r2SCAN run on La2TiS5 (lanthanum titanium sulfide) (Pnma, No. 62), evaluated at temperature T = 600 K finished: phonon frequency below which 50% of the heat is carried = 51 1/cm, phonon frequency below which 90% of the heat is carried = 131 1/cm
r2SCAN+rVV10 run on SbOSe (C2, No. 5) finished: slope of E_g versus pressure = -212 meV/GPa, theoretical dE_g/d ln V = 4.17 eV, theoretical direct-gap volume deformation potential a_V = 1.27 eV, bulk modulus of elasticity = 19.7 GPa
r2SCAN + SOC run on Ca5As4 (calcium arsenide) (Cmce, No. 64), n-type carriers (remark: The undoped crystal's own electrons and holes change the coefficient by 10 μV/K or more up to 10¹⁹ per cm³ at 600 K and up to 10²⁰ at 900 K, and the second set's often at heavier doping and lower temperature too. Those values hang on the gap, and on giving electrons and holes the same relaxation time. r2SCAN usually makes a gap too narrow. HSE06 gives these bands a gap of 0.80 eV) finished: Seebeck coefficient S at T = 900 K and doping concentration 1e+18 cm⁻³ = -83 μV/K, Seebeck coefficient S at T = 900 K and doping concentration 1e+19 cm⁻³ = -166 μV/K, Seebeck coefficient S at T = 900 K and doping concentration 1e+20 cm⁻³ = -347 μV/K, Seebeck coefficient S at T = 900 K and doping concentration 1e+21 cm⁻³ = -174 μV/K
r2SCAN+rVV10 run on InSb(110)/Mg2GeO4(110) finished: work per unit area to separate the interface into two free surfaces = 0.98 J m-2, minimum interfacial distance = 2.10 Å, interfacial dipole energy = 0.29 eV